W₄SSe₇ (space group Pm) / MACE-MPA-0+D3(BJ) (machine-learned potential) / volume of the conventional unit cell 245.3 Å³ / number of formula units Z 1
Ag₂GeO₃ (space group P2₁2₁2₁) / r²SCAN / volume of the conventional unit cell (24 atoms) 344.2 Å³
NaCuZr₂F₁₁ (space group P1̄) / r2SCAN+U / volume of the conventional unit cell (Z = 1) 209.8 Å³
B2AsSb (space group P-4m2) / PET-MAD-S 1.6 (machine-learned potential) / volume of the conventional unit cell (4 atoms) 63.27 Å³ / volume per atom 15.82 Å³